DFT results

formula  symmetry  theory  largest longitudinal piezoelectric stress constant [C/m2]  maximum d_33 over all directions [pC/N]  largest piezoelectric shear constant d [pC/N]  hydrostatic d coefficient magnitude [pC/N]  largest longitudinal piezoelectric voltage constant [mV m/N]  highest electromechanical coupling constant K² (thickness mode) [%]
rubidium vanadium sulfide RbV5S8  Cm  r2SCAN+U and HSE06  0.97  8.4  10.8  15.1  59.1  5.2